crystal	space group	system	method	result
(11-20)-oriented BaMg2Ag4Zn surface	R-3m, #166	4.6 Å thick film	r²SCAN	average nearest-neighbor distance 2.775 Å; film thickness measured between the outermost atomic centers 2.550 Å; minimum interatomic distance 2.596 Å
(11-20)-oriented CdInAsS surface	R3m, #160	12.7 Å thick film	HSE06	average nearest-neighbor distance 2.543 Å; film thickness measured between the outermost atomic centers 11.40 Å; minimum interatomic distance 2.463 Å
WNiSi	-	thin film exposing the (001) face, approximately 10 Å thick, indexed in the ordered unit cell, with Mo on the outermost W sites	PBEsol	average nearest-neighbor distance 2.343 Å; vertical distance between the top and bottom atoms 9.166 Å; nearest-neighbour distance from a substitution site to the rest of the slab 2.431 Å
(11-20)-oriented KRhTe2 surface	R3m, #160	4.1 Å thick film	PBEsol	average nearest-neighbor distance 2.760 Å; film thickness measured between the outermost atomic centers 2.836 Å; minimum interatomic distance 2.533 Å
Al3N2P	Imm2	+1.6% biaxial strain in the (001) plane, other dimensions held	r²SCAN	average nearest-neighbor distance 1.989 Å; shortest Al–X distance (X in the first shell) 1.922 Å; maximum distance from Al to its first-shell neighbors 1.978 Å
BaSrSn2N4	I-4, #82	under uniaxial strain of +1% in the [110] direction, other dimensions fixed	r²SCAN	average nearest-neighbor distance 2.232 Å; shortest Ba–X distance (X in the first shell) 2.734 Å; maximum distance from Ba to its first-shell neighbors 2.734 Å
LaZnCu4	F-43m	on the lattice of LaAuCu4	r²SCAN	average nearest-neighbor distance 2.673 Å; mean distance d_avg of the 16 nearest atoms from the Zn site 3.031 Å
Ba2SrNSb	P4/mmm, #123	lattice fixed to that of Ba2SrNBi	r²SCAN	average nearest-neighbor distance 2.928 Å; mean distance d_avg of the 12 nearest atoms from the Sb site 3.854 Å